First-principles data

- RbWBr<sub>6</sub> [No. 15]: r2SCAN+U+rVV10 local magnetic moment on W 0.77 μB
- MoFeRh<sub>2</sub> [No. 139]: DFT (r2SCAN) local magnetic moment on Mo -0.39 μB, local magnetic moment on Fe 3.04 μB, local magnetic moment on Rh 0.14 μB
- C18H14MnN8O4 [P-1]: r2SCAN+rVV10 local magnetic moment on Mn 4.20 μB
- MoCr<sub>3</sub> [No. 225]: DFT (r2SCAN) local magnetic moment on Mo -0.97 μB
- Ba<sub>3</sub>BiZr<sub>2</sub>O<sub>9</sub> [No. 164]: DFT (r2SCAN) local magnetic moment on Bi 0.14 μB
- FePd4Ag [Pmmm]: DFT (r2SCAN) local magnetic moment on Fe 3.50 μB
- Sr<sub>3</sub>Fe<sub>2</sub>GaO<sub>9</sub> [No. 164]: r2SCAN+U local magnetic moment on Fe 3.27 μB
- VNi<sub>7</sub> [No. 225]: DFT (r2SCAN) local magnetic moment on V -0.57 μB
- Ag<sub>2</sub>MnPdCl<sub>6</sub> [No. 146]: r2SCAN+U local magnetic moment on Mn 4.41 μB, local magnetic moment on Pd -1.19 μB
- Ca<sub>2</sub>CoNb<sub>2</sub>O<sub>8</sub> [No. 15]: r2SCAN+U local magnetic moment on Co 2.63 μB
- RuPtIn<sub>2</sub> [No. 123]: DFT (r2SCAN) local magnetic moment on Ru 0.24 μB
- BiMnO3 [Pnma]: r2SCAN+U local magnetic moment on Mn 3.41 μB; vs measured: BiMnO3 (monoclinic perovskite, C2): ordered moment 3.2 μB (for Mn, 20 K, neutron powder diffraction)
- Li4Ni3Mn(PO4)4 [Pm]: r2SCAN+U local magnetic moment on Mn 4.21 μB
- Np<sub>2</sub>Ti<sub>2</sub>O<sub>5</sub>S<sub>2</sub> [No. 139]: DFT (r2SCAN) local magnetic moment on Np 3.34 μB, local magnetic moment on Ti 0.11 μB, local magnetic moment on S -0.03 μB
- FeRh<sub>2</sub>Pt<sub>8</sub> [No. 12]: DFT (r2SCAN) local magnetic moment on Fe 3.54 μB, local magnetic moment on Rh 0.76 μB
- AgMnO<sub>3</sub> [No. 65]: r2SCAN+U local magnetic moment on Mn 2.69 μB